DFT results

NiN2O6 (Pa-3) / SevenNet-l3i5 (machine-learned potential) / unit cell volume (36 atoms): 427.6 Å³
titanium(III) oxyfluoride (C2/m) / r2SCAN meta-GGA / unit cell volume (Z = 6): 204.5 Å³
nickel cyanamide (Pnnm) / r²SCAN+rVV10 / unit cell volume (Z = 2): 75.20 Å³ / volume per atom: 9.400 Å³
CsRbCd2P2 (P4mm) / DFT (PBEsol) / unit cell volume (6 atoms): 167.2 Å³ / volume per atom: 27.87 Å³
Co2FeGa3 (P4/mmm) / r2SCAN meta-GGA (remark: doubtful: it relaxed to a cell whose proportions differ from the given one's by over 8%) / unit cell volume: 72.03 Å³ / number of formula units Z: 1
AsInNi (P4/nmm) / SevenNet-l3i5 (machine-learned potential) / unit cell volume (6 atoms): 109.4 Å³
Ag3AuIn2Y2 (P-4m2) / r2SCAN meta-GGA / unit cell volume (Z = 1): 167.8 Å³
ordered HgTe0.5S0.5 (R-3m) / PET-OMat-S (machine-learned potential) / unit cell volume (hexagonal axes): 304.3 Å³ / number of atoms in the cell: 12
MoS6SrW (C2/c) / PET-OMAD-S (machine-learned potential) / unit cell volume (36 atoms): 826.7 Å³
ordered Hf0.5Ti0.5S2 (P2_1/m) / DFT (PBEsol) / unit cell volume (12 atoms): 217.3 Å³ / volume per atom: 18.11 Å³
tungsten monosulfide (P-6m2) / MS2 / unit cell volume (Z = 1): 28.38 Å³ / volume per atom: 14.19 Å³
Sn4HgPbS2Te4 (Cm) / r2SCAN meta-GGA / unit cell volume (Z = 2): 757.3 Å³
Co2GeNb2Si (P-4m2) / OFR2 / unit cell volume: 88.38 Å³ / number of formula units Z: 1
Fe3(H2PO4)(PO4)(OH)5·H2O (Cm) / r²SCAN+U+rVV10 / unit cell volume: 513.0 Å³ / number of atoms in the cell: 56
AuCa3Sn2 (P4/mmm) / SevenNet-l3i5 (machine-learned potential) / unit cell volume (6 atoms): 161.5 Å³
In3AsSb2 (P3m1) / DFT (PBEsol) / unit cell volume (6 atoms): 194.9 Å³ / volume per atom: 32.49 Å³
ordered Na1.75Li0.25Se (P-43m) / PBE+D3 / unit cell volume (12 atoms): 300.7 Å³
Mo3S6Ta (Pm) / r2SCAN meta-GGA / unit cell volume: 170.9 Å³ / number of atoms in the cell: 10
AgCo4Ti5 (P4/mmm) / r2SCAN meta-GGA / unit cell volume: 141.2 Å³ / number of formula units Z: 1
NaS2Sn (Fd-3m) / DFT (PBEsol) / unit cell volume: 1373 Å³ / number of atoms in the cell: 64
Br2ClCsPb (Cmcm) / r²SCAN+rVV10 / unit cell volume (20 atoms): 723.8 Å³
Ge8Pb3Sn (Pmm2) / DFT (PBEsol) / unit cell volume: 336.3 Å³ / number of atoms in the cell: 12
Mg2HgZn3S6 (P3m1) / r2SCAN meta-GGA / unit cell volume (12 atoms): 259.1 Å³ / volume per atom: 21.59 Å³
FeLiNbSn (F-43m) / MACE-MPA-0 (machine-learned potential) / unit cell volume: 227.0 Å³ / number of atoms in the cell: 16
dithallium selenide (P-3m1) / r2SCAN meta-GGA / unit cell volume (3 atoms): 99.77 Å³ / volume per atom: 33.26 Å³
Au2GaGe2 (Cmc2_1) / HSEsol / unit cell volume (20 atoms): 404.4 Å³
F4PbSr (P4/nmm) / vdW-DF-C09 / unit cell volume: 188.7 Å³ / number of atoms in the cell: 12
ReS4Ta (P-6m2) / rev-vdW-DF2 / unit cell volume (Z = 1): 110.7 Å³ / volume per atom: 18.46 Å³
Sr2HfSnO6 (I4/m) / SevenNet-0+D3(BJ) (machine-learned potential) / unit cell volume (Z = 2): 271.6 Å³
T-lanthanum copper oxide (I4/mmm) / r2SCAN meta-GGA / unit cell volume (Z = 2): 188.4 Å³
MoNV (P4/nmm) / optB88-vdW / unit cell volume: 67.01 Å³ / number of atoms in the cell: 6 / volume per atom: 11.17 Å³
plumbous fluoride (Fm-3m) / r²SCAN+rVV10 / unit cell volume: 204.6 Å³ / number of formula units Z: 4